First-principles data

We ran r2SCAN + spin-orbit coupling on AgInGeSe4 (I-4, #82) and found that its intrinsic Seebeck coefficient at 900 K is -551 μV K⁻¹.
When Sr3Cr2MoO9 (P-3m1) is calculated with r2SCAN + spin-orbit coupling, the local orbital moment on Cr for spin quantisation along the c axis is -0.026 Bohr magnetons and the chromium orbital moment m_orb for S ∥ a is -0.025 Bohr magnetons.
When La2Tc2O9 (P-1, #2) is calculated with r²SCAN, the magnetic moment per atom is 0.00 μ_B/atom.
We ran r²SCAN on Ag2Cu3Cl8 (P-1) and found that its conduction-band effective mass is 12.00 m_0.
We ran r2SCAN+rVV10 on RbTaI6 (F-43m) and found that its energy offset between the first and second valence bands is 0.00 eV.
We ran LDA (VWN) on ScNb2Mn3 (P4/mmm, #123) and found that its magnetic moment per atom is 0.36 μ_B/atom.
We ran RPA+ on HSE06's orbitals on diffusion of Si-site P via Si vacancies in silicon carbide (4H, q=+1) (remark: The program warned of excitonic_instability at the lowest form or on the highest hop, so an electronic state may not be the lowest; At the highest saddle the closed shell isn't the lowest electronic state; If the spin changes on the way, to 2 unpaired electrons, the barrier in r2SCAN could be as low as 5.53 eV; If the spin changes on the way, to 2 unpaired electrons, the barrier in HSE06 could be as low as 6.24 eV; The program warned of gap_may_close; this method missed its lab check) and found that its diffusion barrier in the (0 0 1) plane is 6.52 eV.
We ran r²SCAN on SrCoAl2 (Cmcm) and found that its formation enthalpy is -0.24 eV/atom.
When Ag3AsSe3 (R3c, #161) is calculated with HSE06@PBE, the theoretical bandgap energy is 1.40 eV.
We ran r²SCAN on La5Ge3 (P63/mcm, #193) and found that its plasma frequency ω_p is 1.73 eV, its root mean square (RMS) electron velocity on the Fermi surface is 2.33 ×10⁵ m/s, its lowest plasma frequency ω_p is 1.64 eV and its maximum plasma energy ħω_p is 1.89 eV.
When Ni5GeO4(BO3)2 (Pmc21, #26) is calculated with r2SCAN+U, the electron mass parallel to the a-axis is 0.37 m_0, the electron effective mass m_e* along the c direction is 0.49 m_0 and the electron m* (∥ b) is 1.3 m_0.
We ran r²SCAN on Y4GeTeS2 (P2/m, #10) and found that its plasma frequency ω_p is 3.53 eV, its root mean square (RMS) electron velocity on the Fermi surface is 6.15 ×10⁵ m/s, its resistivity–mean free path product (ρλ) is 25.8 ×10⁻¹⁶ Ω m², its lowest plasma frequency ω_p is 2.94 eV, its maximum plasma energy ħω_p is 4.11 eV and its ρλ product along the best axis is 20.0 ×10⁻¹⁶ Ω m².
When CdBeO2 (I-42d, #122) is calculated with r²SCAN, the main component V_zz of the EFG tensor at Cd is 12.6 ×10²¹ V/m², the asymmetry parameter of the electric field gradient at Cd is 0.00, the main component V_zz of the EFG tensor at Be is 0.00 ×10²¹ V/m², the main component V_zz of the EFG tensor at O is -1.76 ×10²¹ V/m², the asymmetry parameter of the electric field gradient at O is 0.98 and the absolute value of eQV_zz/h at the oxygen nucleus is 1.09 MHz.
We ran r²SCAN on TiNbGe2As2 (P4mm, #99) and found that its lowest zone-center optical phonon frequency (negative if imaginary) is 104.1 cm-1.
When O_{F} in hexagonal tungsten bronze-type aluminum fluoride (site 4c at 0 0.03 0.25) is calculated with r2SCAN with HSE06 band edges, the photoluminescence linewidth at 300 K for recombination of a conduction-band electron with the defect in charge state 0 is 0.93 eV.
We ran r2SCAN+rVV10 on tin-119 Mössbauer spectra of La5SnTe4 (I4/m, #87) and found that its Sn isomer shift δ (vs. CaSnO3 or SnO2) is 1.96 mm/s, its Mössbauer quadrupole splitting of tin is -0.29 mm/s, its main component V_zz of the EFG tensor at Sn is 3.55 ×10²¹ V/m² and its asymmetry parameter of the electric field gradient at Sn is 0.00.
When Sc3WRu4 (R-3m, #166) is calculated with r²SCAN, the interband imaginary permittivity ε″ at 3 eV is 23 and the interband imaginary permittivity ε″ at 5 eV is 14.
When neutral V_{W} in TaW7 (R-3m, #166) (site 18h at 0.17 0.83 0.46, W-rich) is calculated with r²SCAN, the formation energy before relaxation is 4.28 eV and the change in total magnetic moment is 0.0 Bohr magnetons.
When K2HI2O6Cl (Pca21, #29) is calculated with r²SCAN, the incompressibility is 26 GPa.
We ran rVV10 on NbSnPtTe6 (R3, #146) (remark: doubtful) and found that its mean density of states in a window of roughly ±0.2 eV centred on E_F is 0.532 states/eV per atom.
We ran r²SCAN on BaGa2As2O7 (R32) (remark: signs depend on the cell's orientation) and found that its electronic contribution to the Pockels coefficient r11 is 0.90 pm/V and its electronic contribution to the Pockels coefficient r41 is 0.00 pm/V.
When a nanosheet of Li2TeCl6 (P-31m, #162) (2 layers) is calculated with r2SCAN+D3(BJ), the cleavage energy is 0.19 J m-2.
We ran r²SCAN on MnPd2 (Pnma, #62) and found that its main component V_zz of the EFG tensor at Mn is -1.28 ×10²¹ V/m², its asymmetry parameter of the electric field gradient at Mn is 0.82, its absolute value of eQV_zz/h at the manganese nucleus is 10.2 MHz and its highest nuclear quadrupole resonance frequency of manganese is 2.77 MHz.
We ran r²SCAN on Mn4GeAs3 (Pmm2, #25) (remark: metallic, and in good metals electrons carry most of the heat) and found that its Pugh's ductility index (B/G) is 1.40, its speed of sound (longitudinal) is 4.48 km s⁻¹, its transverse elastic wave velocity v_t is 2.71 km s⁻¹, its v_m is 3.00 km s⁻¹, its θ_Debye is 346 K and its minimum lattice thermal conductivity is 0.83 W/mK.